crystal	symmetry	case	functional	remark	result
Cs₂Mo₃O₁₀	C2/c	-	DFT-r2SCAN	-	shear modulus 8.3 GPa; Young's modulus 22.0 GPa; Poisson ratio 0.33; density 4.05 g/cm³; hydrostatic bulk modulus 20.5 GPa; universal anisotropy index 1.3
Rb₆I₂BrCl₃	C2/m	-	r2SCAN+rVV10	-	energy above hull 17 meV/atom; cohesive energy 3.13 eV/atom; density 3.29 g/cm³; formation energy with spin-orbit coupling -2.020 eV/atom
NiSi (011) covered by Tl (0001)	-	-	r2SCAN+rVV10	-	work of separation 1.48 J/m²; work of adhesion (at most twice the metal's surface energy) 0.94 J/m²; contact angle 0 degrees; spacing 2.16 Å
Ti3MoGe2	P4/mmm	-	DFT-PBEsol	without LO-TO splitting	highest zone-center phonon 263 cm⁻¹
LiCu₂SbS₄	I4̄2m	-	DFT-r2SCAN	-	calculated least direct gap 0.41 eV; calculated band gap with spin-orbit coupling 0.39 eV
CsNpTiS₄	P1̄	-	r2SCAN+rVV10	-	electron density of states mass 6.3 m_e; effective density of conduction states at 300 K 3.9e+20 per cm³; distance to the next conduction band of its spin 0.08 eV; hole mass 13 m_e; hole density of states mass 14 m_e; effective density of valence states at 300 K 1.3e+21 per cm³
Sc₂AsS (101̄4) surface	R3̄m	-	RPBE	-	adsorption energy of N by RPBE 0.84 eV
RbCeSn₂Br₈	P1̄	-	DFT-HSE06	-	calculated band gap 3.68 eV
BaTa₂O₆	C2/m	-	HSE06+BSE	-	binding energy of the lowest direct exciton 1.030 eV; refractive index at 589 nm with excitons 2.035
U₂V₂O₁₁	P2₁/c	-	DFT-r2SCAN	-	elastic constant (C11) 25.1 GPa; elastic constant (C12) 30.4 GPa; elastic constant (C13) 37.8 GPa; elastic constant (C22) 175 GPa; elastic constant (C23) 58.2 GPa; elastic constant (C33) 114 GPa
Li₂Mg₃TiO₆	C2/m	-	DFT-r2SCAN	-	electron effective mass 2.30 electron masses
1L Sb₂Te₃ contacted by CoSi₂ (110)	-	-	r2SCAN+rVV10 with HSE06 band edges	the sheet didn't stay whole; this method failed a lab check: a barrier's change between two contacts, against spectra	electron barrier -0.0446 eV; hole barrier 0.779 eV
wolframite-type MgMoO₄	-	F_O defect, site 4g at 0.28 0.39 0.06	r2SCAN with HSE06 band edges	further charges may be stable	zero phonon line (hole capture at charge 0) 2.91 eV; relaxation energy (hole capture at charge 0) 0.88 eV; mean phonon energy (hole capture at charge 0) 80 meV; lower bound on the Huang Rhys factor (hole capture at charge 0) 10.9; classical barrier to nonradiative capture (hole capture at charge 0) 1.18 eV; emission peak if radiative (hole capture at charge 0) 2.04 eV
C₉H₁₁CdCl₂NO₆	P1̄	-	r2SCAN+rVV10	-	electron density of states mass 4.8 m_e; effective density of conduction states at 300 K 2.6e+20 per cm³; distance to the next conduction band 0.08 eV; hole mass 12 m_e; hole density of states mass 12 m_e; effective density of valence states at 300 K 1.1e+21 per cm³
LiPdInF₆	P4₂nm	-	DFT-r2SCAN	-	electron mass (along c) 49 m_e
Tb₆OsI₁₀	P1̄	at 300 K	r2SCAN+rVV10	-	median free path (heat carriers) 29 nm; median speed (heat carriers) 1.3 km/s; median lifetime (heat carriers) 21 ps
Ca3Au2Ga7	R-3m	-	DFT-r2SCAN	-	nearest neighbours (Au–Ga) 2.65 Å; nearest neighbours (Ga–Ga) 2.68 Å; nearest neighbours (Ca–Au) 3.21 Å; nearest neighbours (Ca–Ga) 3.21 Å
HfZrMg₁₀	C2/m	-	optB86b-vdW	-	volume 21.9 Å³ per atom
Cu3AsS4	Pmn21	electrons	r2SCAN + SOC	The undoped crystal's own electrons and holes change the coefficient by 10 μV/K or more up to 10¹⁸ per cm³ at 300 K, up to 10¹⁹ at 600 K and up to 10²⁰ at 900 K, and the second set's often at heavier doping and lower temperature too. Those values hang on the gap, and on giving electrons and holes the same relaxation time. r2SCAN usually makes a gap too narrow. HSE06 gives these bands a gap of 0.94 eV	highest power factor over relaxation time (with a coefficient of at least 100 microvolt per K, 300 K) 8.8 ×10¹⁰ W/(m K² s)
CsRbSiTe₃	C2/m	-	r2SCAN+rVV10	-	shear modulus 5 GPa; Young's modulus 14 GPa
BaSrCuSb₂	Cmc2₁	-	DFT-r2SCAN	-	volume 33.1 Å³ per atom
Ba6Ga5N	R-3c	(0001) surface, ending in half a plane of N over Ga	DFT-r2SCAN	-	surface energy 0.65 J/m²
AlTaO₄	C2/m	-	DFT-r2SCAN	-	rms displacement at 298 K (O, a) 0.073 Å; rms displacement at 298 K (O, b) 0.078 Å; rms displacement at 298 K (O, c) 0.069 Å
ZnAl2Te4	I-4	N on Te's site	r2SCAN+rVV10 with HSE06 band edges	further charges may be stable	emission width at 300 K (electron capture at charge 0) 0.32 eV